DFT results

| crystal | symmetry | case | theory | remark | result |
|---|---|---|---|---|---|
| GeMg$_4$N$_8$Si$_3$ | No. 1 | - | PBEsol | - | E$_{form}$ -1.12 eV/atom |
| Hg$_2$Mg$_2$S$_3$Te | No. 65 | - | r2SCAN | - | lowest optical-branch frequency at the BZ center (negative for an imaginary mode) -46.66 cm^-1 |
| Au$_4$CuPd | No. 12 | - | r2SCAN | - | σ$_{abs}$/V for a small spherical nanoparticle in water at λ = 400–700 nm 25 μm²/μm³; σ$_{abs}$/V for a small spherical nanoparticle in water at λ = 700–1350 nm 4.2 μm²/μm³ |
| LiPbRhTi | No. 216 | - | PBEsol | - | calculated smallest valence-to-conduction band gap at the same k-point 1.399 eV |
| Bi$_2$ScSi$_2$Zr | No. 99 | - | LDA | without LO-TO splitting | maximum zone-center phonon frequency (no LO-TO splitting) 313 cm^-1 |
| BaNb$_8$O$_{14}$ | No. 55 | - | r2SCAN | - | calculated E$_g$ (direct) 0.33 eV |
| MoSSe | No. 164 | at 600 K | r2SCAN+rVV10 | - | a-axis phonon thermal conductivity κ$_{ph}$ 32 W/mK; LTC along the b-axis 32 W/mK; phonon thermal conductivity parallel to c 0.86 W/mK |
| HO$_4$RbS | No. 14 | - | r2SCAN | - | electron DOS effective mass 0.53 mₑ; effective density of states for electrons at T = 300 K 9.6e+18 cm⁻³; gap to the next-higher conduction band 0.80 eV; density-of-states mass m$_d$* for holes 21 mₑ; effective density of states in the valence band at 300 K 2.4e+21 cm⁻³; energy separation between the two highest valence bands 0.00 eV |